Simulation summary

Task: estimate the r2SCAN result for monoclinic tantalum oxyphosphate in Cc (remark: signs depend on the cell's orientation).
Answer: ions' part of the Pockels coefficient (r33) 73.5 pm/V, ions' part of the Pockels coefficient (r31) 40.7 pm/V, ions' part of the Pockels coefficient (r53) 34.4 pm/V, ions' part of the Pockels coefficient (r13) 31.9 pm/V, ions' part of the Pockels coefficient (r51) 20.2 pm/V and ions' part of the Pockels coefficient (r11) 19.4 pm/V

Q: What does r2SCAN give for SrZnOSe in P63mc (remark: signs depend on the cell's orientation)?
A: The ions' part of the Pockels coefficient (r33) is 1.68 pm/V, the ions' part of the Pockels coefficient (r51) is 0.42 pm/V and the ions' part of the Pockels coefficient (r13) is 0.25 pm/V.

Task: estimate the r2SCAN and r2SCAN+rVV10 result for cubic Zn4TeSe3 in P-43m (remark: signs depend on the cell's orientation).
Answer: ions' part of the Pockels coefficient (r41) 0.11 pm/V

Task: estimate the r2SCAN result for orthorhombic niobium oxyphosphate in Pna21 (remark: signs depend on the cell's orientation).
Answer: ions' part of the Pockels coefficient (r23) 2.69 pm/V, ions' part of the Pockels coefficient (r33) -0.61 pm/V, ions' part of the Pockels coefficient (r42) 0.28 pm/V, ions' part of the Pockels coefficient (r51) 0.10 pm/V and ions' part of the Pockels coefficient (r13) 0.03 pm/V

Q: What does r2SCAN give for orthorhombic gallium(III) sulfide in Imm2 (remark: signs depend on the cell's orientation)?
A: The ions' part of the Pockels coefficient (r51) is 1.91 pm/V, the ions' part of the Pockels coefficient (r23) is -0.43 pm/V, the ions' part of the Pockels coefficient (r42) is -0.25 pm/V, the ions' part of the Pockels coefficient (r13) is 0.05 pm/V and the ions' part of the Pockels coefficient (r33) is -0.56 pm/V.

Task: estimate the r2SCAN and r2SCAN+rVV10 result for orthorhombic Bi3AsS6 in Cmc21 (remark: signs depend on the cell's orientation).
Answer: ions' part of the Pockels coefficient (r33) 17.7 pm/V, ions' part of the Pockels coefficient (r13) -5.73 pm/V, ions' part of the Pockels coefficient (r42) -3.95 pm/V, ions' part of the Pockels coefficient (r51) -1.32 pm/V and ions' part of the Pockels coefficient (r23) -0.66 pm/V

Task: estimate the r2SCAN result for hexagonal Nd3CuSiS7 in P63 (remark: signs depend on the cell's orientation).
Answer: ions' part of the Pockels coefficient (r33) -0.98 pm/V, ions' part of the Pockels coefficient (r13) 0.28 pm/V, ions' part of the Pockels coefficient (r51) -0.01 pm/V and ions' part of the Pockels coefficient (r41) 0.03 pm/V

Task: estimate the r2SCAN result for wurtsalt ZnZrN2 in P3m1 (remark: signs depend on the cell's orientation).
Answer: ions' part of the Pockels coefficient (r22) 1.61 pm/V, ions' part of the Pockels coefficient (r51) 2.12 pm/V, ions' part of the Pockels coefficient (r13) -0.40 pm/V and ions' part of the Pockels coefficient (r33) 1.20 pm/V

Q: What does r2SCAN and r2SCAN+rVV10 give for zinc-blende cadmium selenide (remark: signs depend on the cell's orientation)?
A: The ions' part of the Pockels coefficient (r41) is -0.75 pm/V.